First-principles data

| crystal | functional | remark | result |
|---|---|---|---|
| 1L-MoSSe/1L-GaGeTe | r²SCAN+rVV10 with HSE06 band edges | this method failed a lab check: barrier for holes | VBO (GaGeTe relative to MoSSe) 0.233 eV |
| 1L-CdI₂/1L-Cu₂WS₄ | r²SCAN+rVV10 with HSE06 band edges | this method failed a lab check: barrier for holes | VBO (Cu₂WS₄ relative to CdI₂) 0.307 eV |
| MgAl2S4 on HfNI | r²SCAN+rVV10 with HSE06 band edges | this method failed a lab check: barrier for holes | VBO (HfNI relative to MgAl₂S₄) 0.739 eV |
| 1L-WSeS/1L-WSeTe | r²SCAN+rVV10 with HSE06 band edges | this method failed a lab check: barrier for holes | VBO (WSeTe relative to WSeS) 1.173 eV |
| PtTeS on WSe2 | r²SCAN+rVV10 with HSE06 band edges | unreliable, as it has next to no gap; this method failed a lab check: barrier for holes | VBO (WSe₂ relative to PtTeS) 1.053 eV |
| 1L-MoTeS/1L-MoS₂ | r²SCAN+rVV10 with HSE06 band edges | this method failed a lab check: barrier for holes | VBO (MoS₂ relative to MoTeS) -0.014 eV |
| Mo0.5W0.5S2 on PtSe2 | r²SCAN+rVV10 with HSE06 band edges | this method failed a lab check: barrier for holes | VBO (PtSe₂ relative to Mo₀.₅W₀.₅S₂) 0.168 eV |
| 1L-GeI₂/1L-PdS₂ | r²SCAN+rVV10 with HSE06 band edges | this method failed a lab check: barrier for holes | VBO (PdS₂ relative to GeI₂) 0.079 eV |
| Mo0.5W0.5Te2 on MoSeS | r²SCAN+rVV10 with HSE06 band edges | this method failed a lab check: barrier for holes | VBO (MoSeS relative to Mo₀.₅W₀.₅Te₂) -1.282 eV |
| 1L-ZrSeS/1L-HfSe₂ | r²SCAN+rVV10 with HSE06 band edges | this method failed a lab check: barrier for holes | VBO (HfSe₂ relative to ZrSeS) 0.357 eV |
| PtSSe on Mo0.5W0.5Te2 | r²SCAN+rVV10 with HSE06 band edges | this method failed a lab check: barrier for holes | VBO (Mo₀.₅W₀.₅Te₂ relative to PtSSe) 1.06 eV |
| 1L-WSSe/1L-GeSe | r²SCAN+rVV10 with HSE06 band edges | this method failed a lab check: barrier for holes | VBO (GeSe relative to WSSe) 0.247 eV |
| 1L-In2Se3-tet/1L-MoSSe | r²SCAN+rVV10 with HSE06 band edges | this method failed a lab check: barrier for holes | VBO (MoSSe relative to In₂Se₃-tet) -0.096 eV |